Computed values

C1 Hf2 N1 (space group R-3m) by r2SCAN → cell volume (hexagonal axes) 144.5 Å³, number of formula units Z 3